{"formula": "tetragonal TiV2Au", "sg": "P42/mmc", "xc": "DFT (r2SCAN)", "E_hull [meV atom⁻¹]": 14, "cohesive energy Ec [eV atom⁻¹]": 4.59, "total density of states (TDOS) at EF [per eV per atom]": 0.93, "bare electronic specific heat coefficient γ [mJ/(mol K²)]": 8.72, "mass per unit volume [g/cm³]": 9.43, "spin-orbit-corrected formation energy per atom [eV atom⁻¹]": -0.261}
{"formula": "rhombohedral YSc3Pd8Sn4", "sg": "R-3m", "xc": "DFT (r2SCAN)", "E_hull [meV atom⁻¹]": 6, "cohesive energy Ec [eV atom⁻¹]": 4.77, "total density of states (TDOS) at EF [per eV per atom]": 0.42, "bare electronic specific heat coefficient γ [mJ/(mol K²)]": 16.0, "mass per unit volume [g/cm³]": 8.93, "spin-orbit-corrected formation energy per atom [eV atom⁻¹]": -0.883}
{"formula": "monoclinic Pt6Si5", "sg": "P21/m", "xc": "DFT (r2SCAN)", "vibrational entropy S_vib at T = 50 K [J/(mol K)]": 44, "vibrational entropy S_vib at T = 100 K [J/(mol K)]": 125, "vibrational entropy S_vib at T = 200 K [J/(mol K)]": 257, "vibrational entropy S_vib at T = 298 K [J/(mol K)]": 352, "vibrational entropy S_vib at T = 600 K [J/(mol K)]": 534, "vibrational entropy S_vib at T = 1000 K [J/(mol K)]": 671}
{"formula": "tetragonal TiVAl2(110)", "sg": "P4/mmm", "case": "3.8 Å thin film", "xc": "PBEsol+DMFT", "γel [mJ/(mol K²)]": 38.996}
{"formula": "Cu3Sn3S8", "sg": "R-3m", "xc": "DFT (r2SCAN)", "E_hull [meV atom⁻¹]": 28, "cohesive energy Ec [eV atom⁻¹]": 3.65, "total density of states (TDOS) at EF [per eV per atom]": 0.25, "bare electronic specific heat coefficient γ [mJ/(mol K²)]": 8.4, "mass per unit volume [g/cm³]": 4.82, "spin-orbit-corrected formation energy per atom [eV atom⁻¹]": -0.428}
{"formula": "tetragonal SrNiSi", "sg": "P4/nmm", "case": "biaxial ε∥ = +0.5%, (001) plane", "xc": "PBEsol+DMFT", "γel [mJ/(mol K²)]": 5.067}
{"formula": "monoclinic LaMgRu", "sg": "C2/m", "xc": "DFT (r2SCAN)", "E_hull [meV atom⁻¹]": 42, "cohesive energy Ec [eV atom⁻¹]": 4.18, "total density of states (TDOS) at EF [per eV per atom]": 0.45, "bare electronic specific heat coefficient γ [mJ/(mol K²)]": 3.18, "mass per unit volume [g/cm³]": 6.31}
{"formula": "orthorhombic Mo3Nb", "sg": "Cmcm", "xc": "PBEsol+DMFT", "γel [mJ/(mol K²)]": 6.776}